r²SCAN+rVV10 predicts that SnMo2Se5 (P21) has a magnetic moment of 0.00 μB/formula unit.

r²SCAN+rVV10 predicts that ScHf2Ge4VSe12 (Pm) (remark: the magnetic order is undecided) has a total magnetic moment of 0.00 μB per formula unit.

DFT (LDA) predicts that tetragonal Ba₂TiRuO₆ (barium titanium ruthenium oxide) (P4/mmm) has a total magnetic moment per formula unit of 0.00 μB.

r²SCAN+rVV10 predicts that tetragonal LiAcSb₂Te (P4/nmm) has a total spin moment of 0.00 μB per formula unit.